DFT results

At the r²SCAN level, Rh3PtCu4 (space group P2/m, no. 10) shows an average distance from the Rh site to its 12 nearest neighbors of 2.652 Å.